Simulation summary

* Mg2 N2 Ni1 (No. 12): r²SCAN formation energy per atom -0.50 eV/atom